DFT results

Calculations on HfGe2TiO8 [Imm2] with SevenNet-0 (machine-learned potential) yield a conventional cell volume of 258.2 Å³ and a number of formula units Z of 2.

Calculations on orthorhombic Mg₅ZrPd₃Zn₃ [#44] with r2SCAN meta-GGA yield a cell volume V (Z = 2) of 405.8 Å³.

With HSE06 hybrid DFT, we obtain for monoclinic Ca₂SiS₄ [#11] a cell volume (14 atoms) of 313.6 Å³.

With r2SCAN meta-GGA, we obtain for tetragonal Zr₄Nb₃VC₄N₄ [#99] a unit-cell volume of 185.6 Å³, a number of atoms in the cell of 16 and a volume per atom of 11.60 Å³.

With PET-OMAD-S (machine-learned potential), we obtain for monoclinic InSn [#12] (remark: doubtful) a volume of the unit cell of 103.8 Å³ and a number of formula units Z of 2.

With r2SCAN+U+rVV10, we obtain for Ni2TiRe2TeO14 [R3] a volume of the conventional unit cell (hexagonal axes) of 799.2 Å³ and a number of atoms in the cell of 60.

With SevenNet-0+D3(BJ) (machine-learned potential), we obtain for orthorhombic LiAlF₄ [#65] a unit cell volume of 120.3 Å³, a number of formula units Z of 2 and a volume per atom of 10.03 Å³.

Calculations on RaRhAl4 [Pmma] with DFT (PBEsol) yield a unit cell volume (Z = 2) of 261.1 Å³.

With r2SCAN meta-GGA, we obtain for tetragonal Ag₂LiSbTe₄ [#121] a cell volume of 533.9 Å³ and a number of formula units Z of 2.

With DFT (PBEsol), we obtain for tetragonal GaSb [#123] a unit cell volume (4 atoms) of 98.79 Å³ and a volume per atom of 24.70 Å³.

Calculations on tetragonal CSi₉ [#82] with r2SCAN meta-GGA yield a conventional cell volume (20 atoms) of 352.9 Å³.

Calculations on Cu2AgSn2 [P-3m1] with r2SCAN meta-GGA yield a unit cell volume (Z = 1) of 93.69 Å³.